* cementite (triiron carbide): DFT (PBEsol) magnetic moment per formula unit 4.89 μB
* Fe₇O₁₂ [Im3̄, cubic]: r2SCAN meta-GGA (remark: the magnetic order is undecided) magnetic moment per formula unit 0.00 μB
* ScTiFeCo [F4̄3m, cubic]: r2SCAN meta-GGA magnetic moment per formula unit 0.00 μB
* lucabindiite (KAs₄O₆Cl): DFT (PBE) magnetic moment per formula unit 0.00 μB